Simulation summary

Calculations on TaTiMg(110) surface (space group P4/nmm) (9.2 Å film) with MS0 (remark: doubtful: it includes the strain energy of another functional's geometry) yield an E_surf of 1.72 J/m^2. Calculations on Zr2HfSi2(310) surface (space group P4/mbm) with DFT (r2SCAN) yield an E_surf of 2.19 J/m^2. Calculations on FeSeO(010) surface (space group P21/c) (10.3 Å film) with DFT (r2SCAN) (remark: doubtful: it includes the strain energy of another functional's geometry) yield an E_surf of 0.15 J/m^2. With DFT (r2SCAN), we obtain for a (010) slab of lithium rubidium molybdate (RbLiMoO4) (space group Cc) an E_surf of 0.39 J/m^2. With DFT (r2SCAN), we obtain for the (310) surface of Ca4TeS3 (space group Pm-3m) an E_surf of 0.50 J/m^2. With DFT (PBEsol), we obtain for InTi3(111) surface (space group Pm-3m) (11.9 Å film) an E_surf of 1.86 J/m^2. Calculations on La10S19(100) surface (space group P42/n) (S termination above La2S2) with DFT (r2SCAN) yield an E_surf of 0.80 J/m^2. With DFT (PBEsol), we obtain for the (011) surface of Y2Ni2Sn (space group Immm) (no spin) an E_surf of 1.43 J/m^2.